At the PBE level, HfZr2TiSi4 (Pm, No. 6) shows a unit cell volume (16 atoms) of 270.9 Å³.
According to PBEsol, Pt6AuBi (Fm-3m) has a unit cell volume (Z = 4) of 522.3 Å³ and a volume per atom of 16.32 Å³.
At the MACE-MPA-0 (machine-learned potential) level, TiPdSi (P-62m, No. 189) shows a unit cell volume of 133.7 Å³, a number of atoms in the cell of 9 and a volume per atom of 14.85 Å³.
At the HSE06 level, ZnHfF6 (Fm-3m) shows a unit cell volume of 521.3 Å³ and a number of atoms in the cell of 32.